Computed values

crystal & space group & theory & result \\
\hline
AlB$_3$N$_4$ & C2/m, no. 12 & r2SCAN+D3(BJ) & volume of the conventional unit cell 313.2 Å³; number of formula units Z 4; volume per atom 9.788 Å³ \\
Pb2ZnO2I2 & C2/m & r2SCAN+rVV10 & unit-cell volume 334.2 Å³; number of formula units Z 2 \\
AgCuPdBi & F$\bar{4}$3m, no. 216 & WC & volume of the conventional unit cell (Z = 4) 280.7 Å³; volume per atom 17.54 Å³ \\
MnPt$_3$Si & P4/nmm, no. 129 & PBE & volume of the unit cell 306.8 Å³; number of formula units Z 4 \\
monoclinic indium vanadate & C2/m, no. 12 & HSE06 & volume of the unit cell 661.0 Å³; number of atoms in the cell 48 \\
Fe$_4$Ni$_3$Pt & I4/mmm, no. 139 & EAM (force field) & volume of the conventional unit cell (Z = 2) 183.0 Å³ \\
rocksalt europium selenide & Fm$\bar{3}$m, no. 225 & LAK & cell volume V 240.2 Å³; number of atoms in the cell 8 \\
VTaC$_2$ & P$\bar{6}$m2, no. 187 & PET-OMat-S (machine-learned potential) & unit-cell volume (4 atoms) 48.35 Å³; volume per atom 12.09 Å³ \\
K2ReF6 & P-3m1 & r2SCAN & unit cell volume (Z = 1) 134.2 Å³ \\
La$_2$InScO$_6$ & R3, no. 146 & PBEsol & unit cell volume (hexagonal axes, 30 atoms) 411.1 Å³; volume per atom 13.70 Å³ \\
LuCo & I4$_1$/amd, no. 141 & r2SCAN & cell volume (Z = 8) 311.5 Å³; volume per atom 19.47 Å³ \\
beryllium hexaaluminate & P2$_1$/c, no. 14 & rVV10 & unit-cell volume (136 atoms) 1224 Å³ \\
Zn$_2$MoO$_4$ & Imm2, no. 44 & r2SCAN+D4 & cell volume V 304.9 Å³; number of atoms in the cell 28 \\
DyFeC2 & Amm2 & r2SCAN & unit cell volume 98.72 Å³; number of atoms in the cell 8; volume per atom 12.34 Å³ \\
Cu$_5$InSe$_4$ & Pc, no. 7 & r2SCAN+rVV10 & cell volume V (20 atoms) 393.0 Å³ \\
monoclinic chromium(II) sulfide & - & B3LYP & volume of the conventional unit cell (8 atoms) 150.6 Å³; volume per atom 18.82 Å³ \\
HfVFeNi & P4mm, no. 99 & PET-OMat-S (machine-learned potential) & cell volume V 55.16 Å³; number of atoms in the cell 4 \\
pyrochlore bismuth iridate & - & r2SCAN-L & unit cell volume 1123 Å³; number of formula units Z 8; volume per atom 12.77 Å³ \\
MoRh6Al & P4/mmm & HSE06 & unit cell volume (Z = 1) 108.9 Å³ \\
YbAg$_2$Sn & Fm$\bar{3}$m, no. 225 & r2SCAN & volume of the unit cell (Z = 4) 337.9 Å³ \\
BaSrZr$_2$O$_6$ & Pmm2, no. 25 & SevenNet-l3i5 (machine-learned potential) & unit cell volume 151.4 Å³; number of formula units Z 1 \\
wolframite-type iron tungstate & - & PBEsol & unit cell volume (Z = 2) 129.0 Å³ \\
Er$_2$CdS$_4$ spinel & - & revTPSS & cell volume 1392 Å³; number of formula units Z 8 \\
Y3C2 & P-3m1 & r2SCAN+rVV10 & unit cell volume 105.0 Å³; number of formula units Z 1 \\
nickel disilicide & Fm$\bar{3}$m, no. 225 & PBEsol & unit cell volume 156.5 Å³; number of formula units Z 4; volume per atom 13.04 Å³ \\
β-tungsten diphosphide & - & PBEsol & unit cell volume (Z = 4) 173.9 Å³ \\
NiAs-type chromium monotelluride & - & LDA & volume of the unit cell (4 atoms) 83.35 Å³; volume per atom 20.84 Å³ \\
Cs4Ag2Te3 & Pm & r2SCAN+rVV10 & unit cell volume 424.4 Å³; number of atoms in the cell 9 \\
In5GaN2P2As2 & P1 & PET-MAD-S 1.6 (machine-learned potential) & unit cell volume 259.7 Å³; number of formula units Z 1 \\
LuNi$_3$Cu$_2$ & P6/mmm, no. 191 & PBEsol & unit cell volume 78.89 Å³; number of atoms in the cell 6 \\
MgZn3C4N8 & C2 & PET-OMat-S (machine-learned potential) & conventional cell volume (32 atoms) 441.3 Å³; volume per atom 13.79 Å³ \\
SrNi$_2$Ge$_2$ & I4/mmm, no. 139 & r2SCAN & unit-cell volume (10 atoms) 178.2 Å³ \\